Simulation summary

Crystal, Symmetry, Theory, Remark, Result
MnTi3O6, R3, DFT (r2SCAN), -, magnetic moment 3.0 μB per formula unit
hexagonal FeIn, No. 191, DFT (PBEsol), another spin order may be lower, net moment per formula unit 1.89 μB
cubic YScNiRu, No. 216, DFT (r2SCAN), -, magnetic moment per formula unit 0.30 μB
monoclinic FeNiP4, No. 10, r2SCAN+rVV10, the magnetic order is undecided, total magnetic moment per formula unit 0.00 μB
B2 HfCo, -, revPBE+D3, -, net moment 0.9 μB/formula unit
orthorhombic Sr6In5, No. 71, DFT (r2SCAN), -, magnetic moment 0.91 μB per formula unit
Ba2AgAuBi2, P-6m2, DFT (r2SCAN), -, total spin moment 0.00 μB/formula unit
orthorhombic Li2SiS3, No. 36, hybrid DFT (HSE06), -, total spin moment 0.00 μB per formula unit
orthorhombic Hf2Nb3AlSi2As, No. 62, DFT (r2SCAN), -, magnetic moment 0.00 μB/formula unit
tetragonal Co2Pd2Cu, No. 107, DFT (PBEsol), another spin order may be lower, total magnetic moment per formula unit 3.76 μB
tetragonal CsAgTe, No. 129, HSE06+D3, -, net magnetic moment 0.00 μB/formula unit
tetragonal Sc5CoAg4, No. 123, hybrid DFT (HSE06), another spin order may be lower, magnetic moment per formula unit 0.58 μB
Ni5Pd3, I4/mmm, DFT (PBE), another spin order may be lower, net magnetic moment 4.70 μB/formula unit
orthorhombic YP5O14, No. 62, DFT (r2SCAN), -, net moment per formula unit 0.00 μB
tetragonal Ti2Ni2In, No. 127, DFT (PBE), -, total magnetic moment per formula unit 0.00 μB
orthorhombic EuSe2, No. 71, DFT (PBEsol), another spin order may be lower, net magnetic moment 6.00 μB per formula unit
tetragonal LiCdPdF6, No. 102, DFT (r2SCAN), -, total magnetic moment 1.00 μB per formula unit
cubic Si(CN2)2, No. 224, DFT (PBE), -, net moment per formula unit 0.00 μB
tetragonal CsRbMnCl4Br2, No. 119, revTPSS, another spin order may be lower, total magnetic moment per formula unit 3.00 μB
TiNi8, I4/mmm, DFT (r2SCAN), -, magnetic moment 3.47 μB/formula unit
triclinic ZrWO5, No. 2, r2SCANh, -, net moment 0.00 μB/formula unit
Ni3Ag, I4/mmm, HSE12s, "doubtful: the run may have ended in a false, metastable or unconverged electronic or spin state; another spin order may be lower", total spin moment 2.48 μB/formula unit
Nb3S2, I4/mmm, DFT (r2SCAN), -, magnetic moment 0.00 μB/formula unit
trigonal Re2Cu8Al5, No. 164, r2SCAN+rVV10, -, total magnetic moment 0.00 μB/formula unit
hexagonal CaRh4Si6, No. 187, DFT (r2SCAN), -, net moment per formula unit 0.00 μB
hexagonal Hf3Ir3BeSi2, No. 189, DFT (r2SCAN), -, net moment per formula unit 0.00 μB
tetragonal CsMn(CN)3, No. 139, r2SCAN+rVV10, -, total magnetic moment 0.00 μB per formula unit
TbAuZnAs2, P3m1, DFT (r2SCAN), 4f moments left out, magnetic moment 0.00 μB per formula unit
hexagonal Cu3Sc2GaO6, No. 193, r2SCAN+U, -, magnetic moment 0.00 μB/formula unit
Ni2Cu, P-3m1, DFT-LDA, -, net magnetic moment 0.83 μB/formula unit
rhombohedral Pt3Au2, No. 166, DFT (r2SCAN), -, magnetic moment per formula unit 0.00 μB
double perovskite Ba2YTaO6, No. 225, r2SCAN+rVV10, -, magnetic moment 0.00 μB/formula unit